Simulation summary

Al₄P₃Sb (R3m, no. 160) by PBEsol -> elastic constant C33 148.5 GPa, elastic constant C44 33.42 GPa, Poisson's ratio (Hill average) 0.285, Vickers hardness (empirical estimate) 5.637 GPa, longitudinal speed of sound in a polycrystal 6.447 km/s, transverse speed of sound in a polycrystal 3.537 km/s
Ni2MnTeO6 (R3) by r2SCAN -> formation energy -1.35 eV/atom
NiFeOF₃ (Amm2, no. 38) by r2SCAN+U -> largest atomic moment 3.85 μB, magnetisation 0.00 T, lead of parallel spins over the best other order -87.8 meV per magnetic atom
InSbSeTe₂ (R3m, no. 160), ultrathin sheet, 1-layer slab by vdW-DF-C09 -> cleavage energy 0.44 J/m2
NdPaN₂Se (11-1) (P2/m, no. 10) by r2SCAN (remark: 4f levels left out) -> surface ionization energy 4.92 eV
γ-TiAl, biaxially strained by +3% in the (001) plane, cell otherwise fixed by PBEsol -> density of states within about 0.2 eV of the Fermi level 0.945 states/eV per atom, mean Fermi velocity 3.566 10⁵ m/s, Drude plasma energy (mean over directions) 4.687 eV, Drude plasma energy (in the basal plane) 4.845 eV, Drude plasma energy (along c) 4.355 eV, resistivity times mean free path, ρλ (mean over directions) 9.079 10⁻¹⁶ Ω m²
Y4C2Cl5 (Immm) by r2SCAN+rVV10 -> net magnetic moment 0.00 μB/atom
Sr4SnSi3 (Pmm2) by PBEsol with the coupling to phonons -> Sommerfeld coefficient γ 8.83 mJ/(mol K²)
lithium-doped ZnTe containing 3 mol% MgTe, with a dopant concentration of 10^15.5 cm⁻³, after growth in 10^0 bar of hydrogen at 800 °C and anion share 0.55 followed by annealing at 450 °C by VASP (PBEsol) -> log10 of the holes per cm³ 18.29
ZnCdC₂O₆ (R-3, no. 148) by PBEsol -> bulk modulus 117 GPa
KAuTe (P6₃/mmc, no. 194) by PET-OMAD-S (machine-learned potential) -> bulk modulus 30 GPa
ZrP₂S₆ (Fdd2, no. 43) by GLLB-SC (remark: doubtful) -> mean electron effective mass 2.12 m_e
KTeO₃ (Fm-3m, no. 225) by r2SCAN -> static dielectric constant 108.7
InTaS2 (P63/mmc) by r2SCAN+rVV10 -> formation energy -0.98 eV/atom
Cs₂NaSb₇ (P1, no. 1) by HSEsol -> formation energy -0.25 eV/atom
In₃SeS₂ (Cm, no. 8) by r2SCAN+rVV10, averaged at 300 K -> mean hole mass 0.39 mₑ